Simulation summary

| Crystal | Symmetry | Theory | Remark | Result |
|---|---|---|---|---|
| rhombohedral yttrium oxychloride | - | rVV10 | - | cell volume V (hexagonal axes, 18 atoms) 351.4 Å³ |
| RhAsS | Pca21 | r2SCAN+rVV10 | - | cell volume (Z = 4) 194.2 Å³; volume per atom 16.18 Å³ |
| C14H15Cl2HgN3 | P-1, no. 2 | r2SCAN+rVV10 | - | unit cell volume (Z = 2) 726.6 Å³ |
| cubic Mn3Ga | Fm-3m, no. 225 | SevenNet-l3i5 (machine-learned potential) | not the ground state | volume of the conventional unit cell 191.9 Å³; number of atoms in the cell 16 |